DFT results

At the r²SCAN+rVV10 level, Th3N3Te2 (I4/mmm, #139) shows an E_f of -1.96 eV atom⁻¹.
According to r²SCAN+rVV10, SrPd4Pt (Cmmm) (remark: doubtful: it includes the strain energy of another functional's geometry) has an E_f of -0.43 eV atom⁻¹.
At the PBEsol level, neodymium tantalate (P21/c, #14) shows an E_f of -3.25 eV atom⁻¹.
According to PBE, WMn (Pm-3m) has an E_f of 0.14 eV atom⁻¹.